| Formula | Space group | Method | Remark | Magnetic moment per formula unit [μB] |
|---|---|---|---|---|
| Mn₃Ta₂Zr₂ | P6/mmm | r2SCAN | - | 2.39 |
| Mn2FeGa | P4/mmm | MS-B86bl | other calculations of this phase find no net moment | 6.98 |